[GFN1-xTB (tight binding)] SnGeC10 in P3m1: unit-cell volume = 103.0 Å³, number of formula units Z = 1